crystal & space group & functional & refractive-index anisotropy Δn at 589 nm (when below the direct energy gap) & real part of the refractive index at 589 nm (provided the direct gap exceeds the photon energy) \\
\hline
Mg2Zn3O8H8Br6 & P-1 & r2SCAN+rVV10 with independent particles and HSE06's gap, at 589 nm & 2.446 & 2.76 \\